DFT results

Formula	Symmetry	Case	Theory	Result
alpha-stannous oxide	-	two-dimensional (2D) nanosheet, number of layers: 3	PBE+D3(BJ)	cleavage energy E_cl 0.58 J m-2
Th5Pt2In4 intermetallic	Pbam, No. 55	-	DFT-r2SCAN	ρ 11.35 g/cm^3; decomposition energy (negative if stable) 23 meV per atom; E_coh 5.36 eV/atom; N(E_F) 0.69 per eV per atom
B1 indium(III) arsenide	-	-	isotropic Eliashberg theory in PBEsol	superconducting critical temperature T_c from the isotropic Eliashberg equations 6.2 K
LiMnF4	P2/c	-	DFT-r2SCAN	ρ 3.58 g/cm^3; decomposition energy (negative if stable) 16 meV per atom; E_coh 4.35 eV/atom